First-principles data

According to GGA-PBEsol, CdLu (R-3m) has a cell volume (hexagonal axes) of 141.3 Å³ and a number of atoms in the cell of 6. According to PBE0, B2 IrAl (Pm-3m) has a unit cell volume (2 atoms) of 26.58 Å³ and a volume per atom of 13.29 Å³. According to r²SCAN, Mg6NiPd5 (P-3m1) has a unit cell volume (12 atoms) of 184.7 Å³ and a volume per atom of 15.39 Å³. At the GGA-PBEsol level, Al4RhRu3 (Fmmm) shows a unit-cell volume (Z = 4) of 420.6 Å³. At the rev-vdW-DF2 level, C2Ge2Si3Sn (P3m1) shows a volume of the unit cell of 129.6 Å³ and a number of atoms in the cell of 8. According to GGA-PBEsol, BaHfLa2O6 (R3) has a volume of the conventional unit cell (hexagonal axes, Z = 3) of 495.6 Å³. According to MACE-MPA-0 (machine-learned potential), Cu6InRh3Sn2 (C2/m) has a unit cell volume (Z = 2) of 350.7 Å³ and a volume per atom of 14.61 Å³. At the HSE level, BaS6Ta2 (C2/m) shows a unit cell volume (Z = 2) of 485.2 Å³. According to GGA-PBEsol, F6MgMn (P312) has a unit-cell volume of 88.43 Å³ and a number of formula units Z of 1. At the r2SCAN+rVV10 level, BiMgSbO6 (P321) shows a volume of the conventional unit cell of 316.4 Å³ and a number of atoms in the cell of 27. At the r2SCAN+rVV10 level, O2Pr2Se (P-3m1) shows a unit cell volume of 99.65 Å³ and a number of formula units Z of 1. At the HSE level, CNSi2V4 (P-3m1) shows a volume of the conventional unit cell of 87.23 Å³ and a number of formula units Z of 1. According to LDA, IrNaS2 (R-3m) has a unit cell volume (hexagonal axes) of 205.0 Å³, a number of atoms in the cell of 12 and a volume per atom of 17.09 Å³. According to GGA-PBE, HfO6Pb2Sn (P4/mmm) has a volume of the conventional unit cell (Z = 1) of 143.6 Å³. According to vdW-DF-cx, GaAlP2 (Cm) has a unit cell volume of 502.0 Å³ and a number of formula units Z of 6. At the r²SCAN level, half-Heusler YAuSn (F-43m) shows a unit cell volume of 300.4 Å³ and a number of formula units Z of 4.